Within HSE06+D3(BJ), a neutral Hf-on-Ta antisite in HfTaS2Te2 (P3m1) (24-atom cell, from the pure elements) (remark: doubtful: it includes the strain energy of another functional's geometry) is found to have a formation energy of -2.04 eV.
Au2CaF12 (C2) was studied in r2SCAN and r2SCAN+rVV10 (remark: signs depend on the cell's orientation), where its Pockels coefficient (r63) equals -0.22 pm/V and its Pockels coefficient (r41) equals 0.17 pm/V.
the BaSiO3(001) [P212121]/InGaN2(110) [Pmc21] [wurtzite (10-10)] interface was studied in r2SCAN+rVV10, where its work of separation equals 1.47 J/m², its shortest distance across equals 1.98 Å and its interface dipole equals -1.91 eV.
Within DFT-r2SCAN, In4PdSc5 (P4/mmm) (remark: metallic, and in good metals electrons carry most of the heat) is found to have a bulk over shear modulus of 2.17, a longitudinal sound speed of 4.52 km/s, a transverse sound speed of 2.41 km/s, a mean sound speed of 2.70 km/s, a Debye temperature of 289 K and a minimum lattice thermal conductivity of 0.67 W/(m K).
Within DFT-r2SCAN, RhPt2Cu8 (C2/m) is found to have a nearest neighbours (Cu–Cu) of 2.49 Å, a nearest neighbours (Rh–Cu) of 2.54 Å and a nearest neighbours (Pt–Cu) of 2.56 Å.
Within DFT-HSE06, CuMgNiSn (F-43m) is found to have a lowest optical phonon at the zone centre (negative if imaginary) of 101.9 cm⁻¹.
Within HSE06 + SOC, conduction electrons in BiOS (I4/mmm) is found to have a Seebeck coefficient at 900 K (doping 1e+18 per cm³) of -374 μV/K, a Seebeck coefficient at 900 K (doping 1e+19 per cm³) of -328 μV/K and a Seebeck coefficient at 900 K (doping 1e+20 per cm³) of -147 μV/K.
C42H29Si29 glass (ρ = 2.321 g/cm³) was studied in r2SCAN+rVV10 (remark: a learned potential made the glass), where its Young's modulus equals 187 GPa, its mean bond length equals 1.869 Å, its formation energy equals 0.0533 eV/atom and its pressure equals -0.63 GPa.